DFT results

[r²SCAN+rVV10] Cd₄Te₃S (#115): magnetic moment per formula unit = 0.00 μB
[DFT-r2SCAN] lithium bifluoride (#58): magnetic moment per formula unit = 0.00 μB
[DFT-r2SCAN] titanium iron cobalt silicide TiFeCo₄Si₂ (#141): magnetic moment per formula unit = 8.0 μB
[r²SCAN+U+rVV10] C₁₄H₂₆Mo₂N₃NaO₁₇ (#1): magnetic moment per formula unit = 0.00 μB
[r²SCAN+rVV10] strontium yttrium silver sulfide SrYAgS₃ (#63): magnetic moment per formula unit = 0.00 μB
[DFT-PBEsol] tantalum monoxide (#221): magnetic moment per formula unit = 0.00 μB
[DFT-r2SCAN] lithium magnesium zinc nitride Li₅MgZnN₃ (#160): magnetic moment per formula unit = 0.00 μB
[AM05] ilmenite-type MgMnO₃ (remark: not the ground state): magnetic moment per formula unit = 3.0 μB
[r²SCAN+U] KCrF5 (C2/c): magnetic moment per formula unit = 0.00 μB
[DFT-HSE06] Cu-Co-Pd-Pt compound Cu₅CoPd₃Pt (#25) (remark: another spin order may be lower): magnetic moment per formula unit = 2.42 μB
[DFT-r2SCAN] barium lutetium vanadium oxide Ba₃LuV₂O₉ (#194) (remark: another spin order may be lower): magnetic moment per formula unit = 1.01 μB
[DFT (LDA)] nickel gallium sulfide (#12): magnetic moment per formula unit = 0.00 μB
[vdW-DF-cx] bismuth telluride (#164): magnetic moment per formula unit = 0.00 μB
[DFT-HSE06] Y₁₂Nb₃MoO₂₇N (#1): magnetic moment per formula unit = 0.00 μB
[DFT-PBE] YRuIrB2 (F222): magnetic moment per formula unit = 0.00 μB
[DFT-HSE06] SrRuNiO6 (P312): magnetic moment per formula unit = 2.00 μB
[DFT-r2SCAN] dysprosium iron arsenide Dy₂Fe₁₂As₇ (#174) (remark: 4f moments left out; the magnetic order is undecided): magnetic moment per formula unit = 0.00 μB
[r²SCAN+rVV10] sodium cadmium telluride Na₆CdTe₄ (#111): magnetic moment per formula unit = 0.00 μB
[rev-vdW-DF2] gallium aluminum nitride GaAlN₂ (#156): magnetic moment per formula unit = 0.00 μB
[DFT-PBEsol] yttrium indium iron oxide YInFe₂O₆ (#155) (remark: another spin order may be lower): magnetic moment per formula unit = 5.47 μB
[DFT-r2SCAN] Zr3Ta3N (Fd-3m): magnetic moment per formula unit = 0.00 μB
[DFT-r2SCAN] tantalum molybdenum gallium germanide Ta₈MoGa₂Ge (#66): magnetic moment per formula unit = 0.00 μB
[AK13] ZnMoF6 (R-3): magnetic moment per formula unit = 2.0 μB
[DFT-HSE06] MgAs₂O₆ (#162): magnetic moment per formula unit = 0.00 μB
[DFT-r2SCAN] Ag₅Pb₃Zn₈In(AsO₄)₁₂ (#5): magnetic moment per formula unit = 0.00 μB
[DFT-r2SCAN] VSeS (F-43m): magnetic moment per formula unit = 0.00 μB
[DFT-r2SCAN] HoO (Fm-3m) (remark: 4f moments left out): magnetic moment per formula unit = 0.00 μB
[DFT-r2SCAN] CeB6 (Pm-3m) (remark: the magnetic order is undecided): magnetic moment per formula unit = 0.00 μB
[DFT-r2SCAN] YNi2Si2 (I4/mmm): magnetic moment per formula unit = 0.00 μB
[DFT-r2SCAN] lithium palladium fluoride Li₄PdF₂ (#139): magnetic moment per formula unit = 0.00 μB
[PBEsol+U+SOC] sodium scandium titanium oxide Na₂ScTiO₄ (#10) (remark: another spin order may be lower): magnetic moment per formula unit = 1.00 μB
[r²SCAN+rVV10] CsSi₂(NH)(NH₂)N₂ (#4): magnetic moment per formula unit = 0.00 μB